Simulation summary

With r2SCAN+rVV10, we obtain for AlO2H (100) [Pnma] with a BaTiO3 (100) [P4mm] overlayer a work per unit area to separate the interface into two free surfaces of 0.882 J/m^2, a shortest interatomic distance across the interface of 1.92 Å and an interface dipole barrier of 0.662 eV.
Calculations on CaC2O2N2 in R3c, rhombohedral with GW (G0W0@r2SCAN) yield a calculated E_gap of 6.5 eV.
Calculations on valence-band holes in quartz-type BAsO4 with r2SCAN+SOC (remark: The holes are so heavy that they may hop rather than move in bands, which the calculation assumes) yield a (PF/τ)_max (300 K) of 21 ×10¹⁰ W/(m K² s), a (PF/τ)_max (600 K) of 20 ×10¹⁰ W/(m K² s) and a (PF/τ)_max (900 K) of 19 ×10¹⁰ W/(m K² s).
Calculations on Ca2NbIr3 in P63/mmc with r2SCAN meta-GGA (remark: metallic, and in good metals electrons carry most of the heat) yield a Pugh ratio (K/G) of 2.71, a longitudinal speed of sound of 4.60 km/s, a shear-wave speed cs of 2.29 km/s, an average acoustic velocity of 2.57 km/s, a θ_Debye of 288 K and a κph,min of 0.73 W m-1 K-1.
Calculations on La4Ga2Sn5 intermetallic in P2/m, monoclinic with r2SCAN meta-GGA yield a D(EF) with spin-orbit interaction of 0.30 per eV per atom.
With HSE06 hybrid DFT, we obtain for the calcium lanthanum telluride CaLa4Te5 in I4/m, tetragonal a calculated E_gap of 0.0 eV.
With r2SCAN+rVV10, we obtain for La5Se6 in C2/m a free-carrier plasma frequency of 3.41 eV, an rms band velocity at the Fermi level of 5.32 ×10⁵ m/s, a ρ0 × λ of 23.2 ×10⁻¹⁶ Ω m², a minimum plasma frequency of 3.10 eV, a largest principal value of ωp of 3.70 eV and a ρλ product along the best axis of 19.8 ×10⁻¹⁶ Ω m².
With HSE06+SOC, we obtain for Sb2TeSe2 in R3m, rhombohedral a S_undoped(300 K) of -55 uV/K, a S_undoped(600 K) of 23 uV/K and a S_undoped(900 K) of 37 uV/K.